Calculated properties

formula	space group	theory	shear modulus G [GPa]	elastic modulus [GPa]	Poisson's ratio	density ρ [g/cm^3]	hydrostatic bulk modulus [GPa]	elastic anisotropy index Aᵁ	expt.
Ca2(AsO4)Cl	No. 57	DFT (r2SCAN)	40.0	99.4	0.24	3.42	62.8	0.30	density 3.42 g/cm³ (spodiosite type, orthorhombic, directly measured density)